The (110) surface of HgMnK2Cl6 [P-1] (14.4 Å thin film) was studied in HISS (remark: not the ground state), where its surface IP equals 8.2 eV.